Calculated properties

Calculations on the Pd₄PtMg (010) surface in Cmmm (17.4 Å film) with PBEsol+DMFT yield an electronic heat capacity coefficient γ of 13.536 mJ/(mol K²).